hexagonal Sn$_2$FeZr$_3$Hf$_3$ [P-62m, #189] was studied in DFT (r2SCAN), where its magnitude of m$_s$(Fe) with SOC equals 1.64 μ_B and its net spin magnetic moment including spin–orbit interaction equals 1.07 μB per formula unit.

Within DFT (r2SCAN), Co1 Ir1 Te6 [No. 148] is found to have a 3d orbital population per Co atom (occupied states) of 8.0, a mean energy of the filled cobalt 3d states measured from the Fermi level of -1.98 eV, a 5d orbital population per Ir atom (occupied states) of 8.1, a mean energy of the filled iridium 5d states measured from the Fermi level of -3.26 eV, a 5s orbital population per Te atom (occupied states) of 1.9 and a mean energy of the filled tellurium 5s states measured from the Fermi level of -11.67 eV.